Calculated properties

[Boltzmann equation in r2SCAN+rVV10] orthorhombic Be1 O3 Zn2 (space group Imm2, #44): fractional contribution of intermode tunnelling to κ_ph at T = 300 K from the phonon Boltzmann equation in r2SCAN = 0.71 %, r2SCAN Boltzmann-transport lattice thermal conductivity anisotropy (highest/lowest direction) at 300 K = 1.21, minimum over directions of the lattice thermal conductivity κ_l at 300 K from r2SCAN Boltzmann transport = 22.34 W/(m K), mean relative phonon linewidth at 300 K (BTE, r2SCAN) = 0.94 %, directionally averaged lattice thermal conductivity κ_L at 300 K from the r2SCAN phonon BTE = 24.14 W/(m K)
[AM05] Ag2POF5 (space group Imm2) (remark: without LO-TO splitting): highest-frequency Γ mode without LO–TO splitting = 911 1/cm
[r²SCAN] rhombohedral Co3 Ge2 Ti2 (space group R3m, #160): average Bader volume of Ti = 9.6 Å3, average Bader volume of Co = 13.1 Å3, average Bader volume of Ge = 16.6 Å3
[r2SCAN+U] orthorhombic Co1 O4 P1 (space group Pna21, #33): convex hull distance ΔE_hull = 69 meV/atom, mass per unit volume = 2.62 g/cc
[HSEsol] orthorhombic As1 Bi2 Zr3 (space group Cmcm, #63), lattice fixed to that of Zr3Bi2Sb: theoretical E_g = 0.0 eV
[r2SCAN+rVV10] ScPt3(100) [Pm-3m]/CaS(100) [Fm-3m] stack: shortest nearest-neighbour distance across the interface = 2.58 angstrom, interfacial dipole shift = 1.29 eV
[r2SCAN+U and HSE06] monoclinic Bi3 Mn1 O7 (space group Pm, #6): elastic constant C11 = 131 GPa, elastic constant C12 = 53.5 GPa, elastic constant C13 = 62.0 GPa, elastic constant C22 = 204 GPa, elastic constant C23 = 60.7 GPa, elastic constant C33 = 157 GPa
[r²SCAN] hexagonal As3 Ge1 Mg1 Rh6 (space group P-6m2, #187): electron occupation of the 4d subshell per rhodium atom = 8.3, E_F-referenced center of mass of the occupied Rh 4d partial DOS = -2.87 eV, electron occupation of the 4s subshell per germanium atom = 1.4, E_F-referenced center of mass of the occupied Ge 4s partial DOS = -9.80 eV, electron occupation of the 4p subshell per germanium atom = 2.7, E_F-referenced center of mass of the occupied Ge 4p partial DOS = -4.60 eV